At the DFT-r2SCAN level, Sc8Ni2Rh in C2/m shows a mean Bader atomic volume of scandium of 13.8 Å³, a mean Bader atomic volume of nickel of 33.0 Å³ and a mean Bader atomic volume of rhodium of 40.4 Å³. According to r2SCAN + spin-orbit coupling, p-type conduction in aphthitalite (K1.5Na0.5SO4) (remark: The holes are so heavy that they may hop rather than move in bands, which the calculation assumes) has a maximum power factor per unit relaxation time (PF/τ) at 300 K of 18 ×10¹⁰ W/(m K² s), a maximum power factor per unit relaxation time (PF/τ) at 600 K of 18 ×10¹⁰ W/(m K² s) and a maximum power factor per unit relaxation time (PF/τ) at 900 K of 17 ×10¹⁰ W/(m K² s). At the r2SCAN+rVV10 level, NaCl(100)/SrZnO2(001) shows an interfacial work of separation of 0.642 J/m^2, a shortest interfacial contact distance of 2.18 Å and a dipole-induced potential shift at the interface of -1.06 eV. At the DFT-r2SCAN level, InSbO4 in I41md, no. 109 shows an elastic tensor component C11 of 386 GPa, an elastic tensor component C12 of 3.1 GPa, an elastic tensor component C13 of 136 GPa, an elastic tensor component C33 of 393 GPa, an elastic tensor component C44 of 83.9 GPa and an elastic tensor component C66 of 18.1 GPa. According to DFT-HSE06, Al2VO5 in Cmcm, no. 63 has a calculated band-gap energy of 2.24 eV. According to DFT-PBEsol, CdTi in P-6m2 (on the lattice of MgTi) has a resistivity ρ at 300 K of 69.6 μΩ cm. According to vdW-DF-cx, LuCu2O4 in I41/a, no. 88 (remark: doubtful: it includes the strain energy of another functional's geometry) has an E_form of -1.82 eV/atom. At the DFT-r2SCAN level, RhPaTiO6 in P42nm shows an E_form of -2.80 eV/atom. According to r2SCAN+rVV10, ZrSi2(010)/cubic GeTe(100) (remark: this method failed a lab check: work of separation) has an interfacial work of separation of 1.84 J/m^2. At the DFT-r2SCAN level, Ba2ZnRuO6 in Fm-3m, no. 225 shows an average Bader charge of Ba of 1.60 e, an average Bader charge of Zn of 1.42 e, an average Bader charge of Ru of 2.19 e and an average Bader charge of O of -1.14 e. According to DFT-HSE06, Fr2SeF6 in P-3m1 has a calculated minimum direct band gap of 5.71 eV, a calculated band gap in the presence of spin-orbit coupling of 5.44 eV and a calculated smallest direct gap including spin–orbit coupling (SOC) of 5.60 eV. According to DFT (LDA), LaPdAuZn in R3m, no. 160 (constrained to the LaPdCuZn lattice) has a calculated band-gap energy of 0.00 eV.